DFT results

| Crystal | Symmetry | Functional | Calculated band gap [eV] |
|---|---|---|---|
| Mn3PtTe8 | R-3m | HSE | 0.0 |
| Al3Ga3Ti2 | Pmmm | r²SCAN | 0.0 |
| CaSe2Sn | R-3m | r2SCAN0 | 2.2 |
| EuLiO2 | Pnma | HSE | 3.3 |